DFT results

[r2SCAN meta-GGA] ZrCu₂Te₂Se (space group C2/m, monoclinic): electron density of states mass = 1.4 m_e, effective density of conduction states at 300 K = 4e+19 per cm³, distance to the next conduction band = 0.44 eV, hole mass = 0.35 m_e, hole density of states mass = 0.55 m_e, effective density of valence states at 300 K = 1e+19 per cm³
[r2SCAN meta-GGA] Ba2YAmO6 (space group Fm-3m): electron density of states mass = 26 m_e, effective density of conduction states at 300 K = 3.4e+21 per cm³, distance to the next conduction band of its spin = 0.00 eV, hole mass = 4.1 m_e, hole density of states mass = 5.0 m_e, effective density of valence states at 300 K = 2.8e+20 per cm³
[r2SCAN+rVV10] C₉H₁₁ClN₆O₂ (space group P2₁, monoclinic): electron density of states mass = 7.1 m_e, effective density of conduction states at 300 K = 4.8e+20 per cm³, distance to the next conduction band = 0.16 eV, hole mass = 15 m_e, hole density of states mass = 11 m_e, effective density of valence states at 300 K = 9e+20 per cm³
[r2SCAN+U] FeNa₆Cl₈ (space group Fm-3m, cubic): electron density of states mass = 18 m_e, effective density of conduction states at 300 K = 1.9e+21 per cm³, distance to the next conduction band of its spin = 0.20 eV, hole density of states mass = 17 m_e, effective density of valence states at 300 K = 1.7e+21 per cm³, distance to the next valence band of its spin = 0.67 eV
[r2SCAN+rVV10] Rb₅SbS₄Br₂ (space group Amm2, orthorhombic): electron density of states mass = 1.2 m_e, effective density of conduction states at 300 K = 3.4e+19 per cm³, distance to the next conduction band = 1.08 eV, hole mass = 4.0 m_e, hole density of states mass = 4.5 m_e, effective density of valence states at 300 K = 2.4e+20 per cm³
[r2SCAN+U] Fe₃KF₉ (space group Amm2, orthorhombic): electron density of states mass = 31 m_e, effective density of conduction states at 300 K = 4.4e+21 per cm³, distance to the next conduction band of its spin = 0.00 eV, hole density of states mass = 33 m_e, effective density of valence states at 300 K = 4.8e+21 per cm³, distance to the next valence band of its spin = 1.96 eV
[r2SCAN meta-GGA] Cu₂LiNaF₈ (space group I422, tetragonal): electron density of states mass = 13 m_e, effective density of conduction states at 300 K = 1.2e+21 per cm³, distance to the next conduction band = 0.00 eV, hole mass = 5.7 m_e, hole density of states mass = 5.5 m_e, effective density of valence states at 300 K = 3.2e+20 per cm³
[r2SCAN+rVV10] Sr₃As₂F (space group C2/c, monoclinic): electron density of states mass = 3.2 m_e, effective density of conduction states at 300 K = 1.4e+20 per cm³, distance to the next conduction band = 0.25 eV, hole mass = 1.3 m_e, hole density of states mass = 2.1 m_e, effective density of valence states at 300 K = 7.8e+19 per cm³
[r2SCAN+rVV10] AgCN (space group R3m, rhombohedral): electron density of states mass = 1.1 m_e, effective density of conduction states at 300 K = 3.1e+19 per cm³, distance to the next conduction band = 0.00 eV, hole mass = 1.5 m_e, hole density of states mass = 2.3 m_e, effective density of valence states at 300 K = 8.7e+19 per cm³
[r2SCAN+rVV10] NaRbGe₂As₂ (space group P3m1, trigonal): electron density of states mass = 1.0 m_e, effective density of conduction states at 300 K = 2.6e+19 per cm³, distance to the next conduction band = 0.57 eV, hole mass = 0.32 m_e, hole density of states mass = 1.1 m_e, effective density of valence states at 300 K = 3e+19 per cm³
[r2SCAN meta-GGA] AuCu₂F₆ (space group C2/c, monoclinic): electron density of states mass = 8.3 m_e, effective density of conduction states at 300 K = 6e+20 per cm³, distance to the next conduction band of its spin = 0.06 eV, hole mass = 43 m_e, hole density of states mass = 19 m_e, effective density of valence states at 300 K = 2e+21 per cm³
[r2SCAN meta-GGA] Sr2MgIrO6 (space group I4/m): electron density of states mass = 1.6 m_e, effective density of conduction states at 300 K = 5e+19 per cm³, distance to the next conduction band of its spin = 0.48 eV, hole mass = 2.6 m_e, hole density of states mass = 4.1 m_e, effective density of valence states at 300 K = 2.1e+20 per cm³